| Crystal | Theory | Work of separation [J m⁻²] | Closest atomic contact across the interface [Å] | Dipole potential step across the interface [eV] |
|---|---|---|---|---|
| Fm-3m Rb2Se(111) on P-3m1 HfSe2(0001) | r2SCAN+rVV10 | 0.27 | 3.33 | -2.08 |